- BeGa₂O₄ (Pnma, #62): r²SCAN+U volumetric mass density 5.59 g/cm3, E_compound − E_competing phases 7 meV per atom
- SnTaS₃ (P1̄, #2): r²SCAN+rVV10 volumetric mass density 5.92 g/cm3, E_compound − E_competing phases 32 meV per atom, crystal binding energy relative to isolated atoms 5.11 eV atom⁻¹, density of states at the Fermi level 0.44 per eV per atom
- RbAu₃Sn₄ (P4/mmm, #123): r2SCAN meta-GGA volumetric mass density 9.16 g/cm3, crystal binding energy relative to isolated atoms 3.19 eV atom⁻¹, density of states at the Fermi level 0.43 per eV per atom
- cubic dizirconium carbide (Fd3̄m, #227): r2SCAN meta-GGA volumetric mass density 6.16 g/cm3, crystal binding energy relative to isolated atoms 7.07 eV atom⁻¹, density of states at the Fermi level 0.288 per eV per atom
- BaNiCuSi (P6̄m2, #187): r2SCAN meta-GGA volumetric mass density 5.848 g/cm3, mean distance to the closest neighbouring atom 2.572 Å, length of lattice vector a 4.099 Å, unit-cell parameter c 11.22 Å, average distance from the Ba site to its 14 nearest neighbors 3.491 Å
- NbMn₄Ir (F4̄3m, #216): r2SCAN meta-GGA volumetric mass density 10.1 g/cm3
- Te₀.₆₆Ge₀.₂₆S₀.₀₈ glass: r²SCAN+rVV10 (remark: a learned potential made the glass) gravimetric density 5.123 g/cm3, modulus of elasticity 18.712 GPa, average CN 2.587, mean bond distance 2.629 Å, formation energy relative to the pure elements 0.031 eV atom⁻¹
- Hf₂Ge (I4/mcm, #140): r2SCAN meta-GGA volumetric mass density 12.39 g/cm3, E_compound − E_competing phases -55 meV per atom, density of states at the Fermi level 0.37 per eV per atom